| Crystal | Space group | Theory | Result |
|---|---|---|---|
| monoclinic Sn6SSe2Te3 | C2/m, monoclinic | PET-OMat-S (machine-learned potential) | conventional cell volume (24 atoms) 713.0 Å³; volume per atom 29.71 Å³ |
| triclinic Ca7MgMn15BeP16 | P1, triclinic | DFT (r2SCAN) | conventional cell volume 760.0 Å³; number of atoms in the cell 40; volume per atom 19.00 Å³ |